- In₃₂Sb₂Te₁₅S₃₁ in Pmm2, No. 25: HSEsol conventional cell volume 2521 Å³, number of formula units Z 1, volume per atom 31.51 Å³
- strontium gallium germanide SrGa₃Ge in I4mm, No. 107: r2SCAN+rVV10 volume of the unit cell (Z = 2) 211.8 Å³
- Ca₂Au₄Zn₃ intermetallic in Cmce, No. 64: r2SCAN cell volume (36 atoms) 695.9 Å³
- MgTiAuCu in F-43m: PBEsol unit cell volume 248.7 Å³, number of formula units Z 4
- HgCd3TeSe3 in R3m: LDA volume of the conventional unit cell (hexagonal axes, 24 atoms) 685.1 Å³
- LiHg₃₀CmSe₈S₂₄ in Cm, No. 8: r2SCAN+rVV10 unit cell volume 3364 Å³, number of atoms in the cell 128
- ZrAgGa₂ intermetallic in P4/mmm, No. 123: MACE-MPA-0 (machine-learned potential) cell volume V 72.01 Å³, number of atoms in the cell 4, volume per atom 18.00 Å³
- yttrium palladium silicide YPd₆Si₄ in P-6m2, No. 187: r2SCAN unit-cell volume 168.2 Å³, number of formula units Z 1
- CsAlSiO₄ in Pnc2, No. 30: LDA cell volume 429.2 Å³, number of formula units Z 4
- copper scandium selenide CuSc₂Se₄ in Fd-3m, No. 227: r2SCAN+rVV10 volume of the unit cell (56 atoms) 1272 Å³
- mu-W₆Fe₇: PBEsol (remark: doubtful) volume of the conventional unit cell (hexagonal axes) 489.0 Å³, number of atoms in the cell 39
- Ca₃LaZn₈ intermetallic in P3m1, No. 156: r2SCAN conventional cell volume 238.6 Å³, number of formula units Z 1, volume per atom 19.88 Å³
- β-LiAl: B3LYP unit cell volume (16 atoms) 258.1 Å³, volume per atom 16.13 Å³
- AlTi4N3 in P63/mmc: r2SCAN unit-cell volume (16 atoms) 179.8 Å³
- silver zinc aluminum oxide AgZn₂AlO₄ in I-42m, No. 121: HSE06 unit cell volume (Z = 2) 195.7 Å³
- titanium oxide TiO₂ in P6₃/mmc, No. 194: HSE06 unit cell volume 287.8 Å³, number of atoms in the cell 12